Crystal & Space group & Theory & Result \\
\hline
TiSi$_3$O$_8$ & #12 & MACE-MPA-0 (machine-learned potential) & unit cell volume (24 atoms) 207.0 Å³ \\
RuCaSi$_3$ & #65 & r²SCAN & unit cell volume 363.2 Å³; number of formula units Z 4; volume per atom 18.16 Å³ \\
W3TiRh2 & Fmm2 & BEEF-vdW & volume of the unit cell (Z = 4) 384.8 Å³ \\
Sc$_6$GeTe$_4$S & #12 & OFR2 & cell volume V (24 atoms) 549.2 Å³; volume per atom 22.88 Å³ \\
AlWTi & #107 & HSE & cell volume 94.49 Å³; number of atoms in the cell 6 \\
Ba2Ag5BiSe5S & Cm & GGA-PBEsol & unit cell volume (Z = 2) 689.1 Å³ \\
ZrPH & F-43m & r²SCAN & volume of the conventional unit cell 155.5 Å³; number of atoms in the cell 12 \\
VZnCsF$_6$ & #74 & r²SCAN & volume of the unit cell (Z = 4) 565.9 Å³ \\
Ti$_8$Sr$_{12}$O$_{27}$ & #2 & r2SCAN+U & unit cell volume (47 atoms) 627.4 Å³ \\
Ga$_3$AgAs$_2$Se$_2$ & #115 & GGA-PBEsol & volume of the conventional unit cell (Z = 1) 188.5 Å³ \\
TaN$_2$ (tantalum dinitride) & #12 & r²SCAN & cell volume V 289.2 Å³; number of formula units Z 8; volume per atom 12.05 Å³ \\
AlLi$_7$ & #2 & r²SCAN & volume of the conventional unit cell (Z = 1) 148.6 Å³ \\
Mn$_2$BeO$_4$ & #62 & HSE & unit cell volume (Z = 4) 264.6 Å³ \\
W2Ru5Co & Amm2 & HSE & unit-cell volume 214.7 Å³; number of formula units Z 2 \\
stannite CdCu$_2$GeTe$_4$ & - & r²SCAN & unit cell volume (16 atoms) 458.4 Å³ \\
LiV5O8 & R-3m & r²SCAN & volume of the conventional unit cell (hexagonal axes) 433.9 Å³; number of atoms in the cell 42 \\
LiNbO3-type zinc metatitanate & - & r2SCAN+rVV10 & unit cell volume (hexagonal axes) 305.1 Å³; number of atoms in the cell 30 \\
Ca2RuO5 & P21/c & r²SCAN & unit-cell volume (32 atoms) 458.9 Å³; volume per atom 14.34 Å³ \\
Gd3ScO6 & R-3 & r²SCAN & unit cell volume (hexagonal axes) 880.2 Å³; number of atoms in the cell 60 \\
Ba$_2$C$_2$Te & #12 & HSE & unit cell volume (10 atoms) 312.8 Å³; volume per atom 31.28 Å³ \\
lonsdaleite (carbon) & - & AIREBO (force field) & unit-cell volume (4 atoms) 22.50 Å³ \\
GaNi$_2$La$_2$ & #71 & r²SCAN & unit-cell volume 204.6 Å³; number of atoms in the cell 10 \\
PtCu$_2$Ni & #123 & PET-OMat-S (machine-learned potential) & unit-cell volume (4 atoms) 50.25 Å³; volume per atom 12.56 Å³ \\
ZnCdMg$_2$Te$_4$ & #8 & PET-MAD-S 1.6 (machine-learned potential) & cell volume V 522.4 Å³; number of formula units Z 2 \\